First-principles data

DFT (LDA) gives 2H-tungsten disulphide (P63/mmc) a volume of the unit cell of 102.6 Å³ and a number of atoms in the cell of 6.

r2SCAN+rVV10 gives HgB2O4 (P21/c) a conventional cell volume of 167.2 Å³, a number of formula units Z of 2 and a volume per atom of 11.94 Å³.

DFT-r2SCAN gives Rh2La2O7 (Fd-3m) a unit-cell volume of 1145 Å³ and a number of formula units Z of 8.

PBEsol+D3(BJ) gives CdGeN2 (cadmium germanium nitride) (I-42d) a volume of the unit cell (Z = 4) of 204.3 Å³.

DFT-PBEsol predicts that Co3Ba2P3 (Immm) has a cell volume V of 610.5 Å³ and a number of atoms in the cell of 32.

DFT-r2SCAN predicts that KBrO3 (potassium bromate) (R3m) has a volume of the unit cell (hexagonal axes, 15 atoms) of 253.7 Å³.

RPBE gives Tl6SeI4 (P4/mnc) (remark: it relaxed far from the starting structure) a unit cell volume of 1111 Å³, a number of atoms in the cell of 22 and a volume per atom of 50.48 Å³.

DFT-r2SCAN gives TeSe3 (Cmmm) a unit cell volume (Z = 2) of 198.2 Å³.

DFT-PBE predicts that Ge2Mg2SeTe3 (P4/mmm) has a unit cell volume of 205.6 Å³, a number of formula units Z of 1 and a volume per atom of 25.70 Å³.

DFT-r2SCAN predicts that UCrLiSe4 (Imma) has a unit cell volume (28 atoms) of 694.7 Å³.

MS-B86bl predicts that AuCaAs (P63mc) (remark: doubtful) has a unit cell volume (Z = 2) of 137.2 Å³.

DFT-PBEsol gives InGa3N4 (Amm2) a cell volume V of 197.8 Å³, a number of formula units Z of 2 and a volume per atom of 12.36 Å³.